Computed values

amorphous Si2N2O, O vacancy, mean over sites
functional: HSE06
remark: this method missed its lab check in oxides; a learned potential made the glass
vertical level above valence band (charge +2 to +1): 2.98 eV
vertical level below conduction band (charge +2 to +1): 1.67 eV
vertical level above valence band (charge +1 to 0): 2.71 eV
vertical level below conduction band (charge +1 to 0): 1.98 eV

amorphous InGaZnO4, In vacancy, mean over sites
functional: HSE06
remark: this method missed its lab check; a learned potential made the glass; often inside a band
vertical level above valence band (charge -2 to -3): 3.20 eV
vertical level below conduction band (charge -2 to -3): -0.51 eV